First-principles data

Compound, Space group, Case, Functional, Remark, Result
monoclinic lithium tetrachlorogallate (LiGaCl₄), "P2₁/c, #14", electron carriers, r²SCAN+SOC, -, thermoelectric power at room temperature and a carrier density of 1e+18 cm⁻³ -450 uV/K; thermoelectric power at room temperature and a carrier density of 1e+19 cm⁻³ -256 uV/K; thermoelectric power at room temperature and a carrier density of 1e+20 cm⁻³ -96 uV/K; thermoelectric power at room temperature and a carrier density of 1e+21 cm⁻³ -24 uV/K
orthorhombic Ge₃Te₂Se, "Pmmn, #59", electron carriers, r²SCAN+SOC, "The undoped crystal's own electrons and holes change the coefficient by 10 μV/K or more up to 10¹⁸ per cm³ at 300 K, up to 10¹⁹ at 600 K and up to 10²⁰ at 900 K, and the second set's often at heavier doping and lower temperature too. Those values, of which some even have their sign reversed, hang on the gap, and on giving electrons and holes the same relaxation time. r2SCAN usually makes a gap too narrow. HSE06 gives these bands a gap of 0.44 eV", thermoelectric power at room temperature and a carrier density of 1e+20 cm⁻³ -158 uV/K; thermoelectric power at room temperature and a carrier density of 1e+21 cm⁻³ -71 uV/K
rhombohedral Mg₂ZrSnO₆, "R3, #146", electron carriers, r²SCAN+SOC, -, thermoelectric power at room temperature and a carrier density of 1e+18 cm⁻³ -437 uV/K; thermoelectric power at room temperature and a carrier density of 1e+19 cm⁻³ -252 uV/K; thermoelectric power at room temperature and a carrier density of 1e+20 cm⁻³ -146 uV/K; thermoelectric power at room temperature and a carrier density of 1e+21 cm⁻³ -72 uV/K
rhombohedral magnesium carbodiimide (MgCN₂), "R-3m, #166", hole-type charge carriers, r²SCAN+SOC, -, thermoelectric power at room temperature and a carrier density of 1e+18 cm⁻³ 646 uV/K; thermoelectric power at room temperature and a carrier density of 1e+19 cm⁻³ 448 uV/K; thermoelectric power at room temperature and a carrier density of 1e+20 cm⁻³ 254 uV/K; thermoelectric power at room temperature and a carrier density of 1e+21 cm⁻³ 92 uV/K
PbZrO3, Imma, electrons, HSE06+SOC, -, thermoelectric power at room temperature and a carrier density of 1e+18 cm⁻³ -365 uV/K; thermoelectric power at room temperature and a carrier density of 1e+19 cm⁻³ -179 uV/K; thermoelectric power at room temperature and a carrier density of 1e+20 cm⁻³ -52 uV/K
tetragonal ThGa₂, "I4₁/amd, #141", electron carriers, HSE06+SOC, -, thermoelectric power at room temperature and a carrier density of 1e+18 cm⁻³ -4 uV/K; thermoelectric power at room temperature and a carrier density of 1e+19 cm⁻³ -40 uV/K; thermoelectric power at room temperature and a carrier density of 1e+20 cm⁻³ -139 uV/K; thermoelectric power at room temperature and a carrier density of 1e+21 cm⁻³ -61 uV/K
cubic ordered Cd₀.₇₅Zn₀.₂₅Se, "P-43m, #215", hole-type charge carriers, HSE06+SOC, -, thermoelectric power at room temperature and a carrier density of 1e+18 cm⁻³ 512 uV/K; thermoelectric power at room temperature and a carrier density of 1e+19 cm⁻³ 317 uV/K; thermoelectric power at room temperature and a carrier density of 1e+20 cm⁻³ 140 uV/K; thermoelectric power at room temperature and a carrier density of 1e+21 cm⁻³ 45 uV/K
tetragonal ordered ZnGe₀.₅Si₀.₅N₂, "I-42m, #121", hole-type charge carriers, r²SCAN+SOC, -, thermoelectric power at room temperature and a carrier density of 1e+18 cm⁻³ 654 uV/K; thermoelectric power at room temperature and a carrier density of 1e+19 cm⁻³ 456 uV/K; thermoelectric power at room temperature and a carrier density of 1e+20 cm⁻³ 261 uV/K; thermoelectric power at room temperature and a carrier density of 1e+21 cm⁻³ 106 uV/K